Crystal, Symmetry, System, Functional, Remark, Result, experiment
Y3RuZn2, P4/mmm, -, HISS, -, theoretical band gap 0.00 eV, -
Sr2InRuO6, P21/c, -, DFT-r2SCAN, -, mean on site force constant (Sr) 108 N/m; mean on site force constant (In) 275 N/m; mean on site force constant (Ru) 543 N/m; mean on site force constant (O) 173 N/m, -
tetragonal Cu₂Sb, P4/nmm, -, r2SCAN+SOC, "The undoped crystal's own electrons and holes change the coefficient by 10 μV/K or more up to 10²¹ per cm³ at 300 K, up to 10²¹ at 600 K and up to 10²¹ at 900 K, and the second set's often at heavier doping and lower temperature too. Those values hang on the overlap, and on giving electrons and holes the same relaxation time. r2SCAN can close a real gap", "undoped Seebeck coefficient (a, 300 K) 2 μV/K; undoped Seebeck coefficient (a, 600 K) 3 μV/K; undoped Seebeck coefficient (a, 900 K) 5 μV/K; undoped Seebeck coefficient (c, 300 K) 2 μV/K; undoped Seebeck coefficient (c, 600 K) 3 μV/K; undoped Seebeck coefficient (c, 900 K) 5 μV/K", -
orthorhombic SrH₂, -, "(001)-oriented surface, terminated by H over Sr", DFT-r2SCAN, -, surface energy 0.61 J/m2, -
VSiO3, C2/c, -, r2SCAN+U shifted to the HSE06 gap, -, refractive index at 589 nm (along a) 1.80; refractive index at 589 nm (along b) 1.85; refractive index at 589 nm (perpendicular to the ab plane) 1.89, -
Bi₄Se₃ (0001) deposited on TaON (100), -, -, r2SCAN+rVV10, this method failed a lab check: work of separation, work of separation 0.39 J/m², -
tetragonal Hf₂IrGe₂, P4/mbm, -, DFT-r2SCAN, -, elastic constant (C11) 309 GPa; elastic constant (C12) 132 GPa; elastic constant (C13) 131 GPa; elastic constant (C33) 232 GPa; elastic constant (C44) 101 GPa; elastic constant (C66) 117 GPa, -
SrCaZn2, Pmc21, -, DFT-r2SCAN, -, interband ε2 (0.5 eV) 79; interband ε2 (0.75 eV) 41; interband ε2 (1 eV) 30; interband ε2 (1.25 eV) 19; interband ε2 (1.5 eV) 13; interband ε2 (2 eV) 7.1, -
chalcopyrite CdSnP₂, -, -1% (100) biaxial strain, DFT-r2SCAN, -, mean electron mass 0.07 m_e, "unstrained CdSnP2 (chalcopyrite, I-42d): electron mass = 0.036 m_e (300 K)"
tetragonal Ba₂CuScO₄, P4/mmm, -, DFT-HSE06, -, theoretical least direct gap 3.53 eV; theoretical band gap with spin-orbit coupling 3.40 eV, -
olivine FePO₄, -, "double counting: following, bands: pbesol, kelvin: 600", "PBEsol+DMFT at 600 K, paramagnetic", -, gap of the paramagnet by DMFT 4.9 eV; paramagnet's largest lasting local moment along one axis by DMFT 4.74 μB; largest instantaneous local moment along one axis by DMFT 4.77 μB, -
trigonal Zn₂SeTe, P3m1, 0.5 GPa, DFT-r2SCAN, -, lattice constant a 4.150 Å; lattice constant c 20.44 Å; density 5.511 g/cm³; mean distance to the nearest neighbour 2.516 Å, -
hexagonal Cr₃N, P6₃22, "(10-10)-oriented surface, ISPIN = 1", DFT-PBEsol, -, surface energy 3.12 J/m2, -
trigonal SiP₂O₆F₂, P-3, -, r2SCAN+D3(BJ), -, volume 11.2 Å³/atom, -
Er₂O₂Se (01-11)/LaNbO₄ (010) interface, -, -, r2SCAN+rVV10 with HSE06 band edges, 4f levels left out, valence offset (film less substrate) 2.96 eV; conduction offset (film less substrate) 0.67 eV, -
tetragonal Au₂MgZn, P4/mmm, constrained to the Au₂AgZn lattice, DFT (LDA), doubtful: it relaxed to a cell whose proportions differ from the given one's by over 8%, lowest optical phonon at the zone centre (negative if imaginary) 71.89 cm⁻¹, -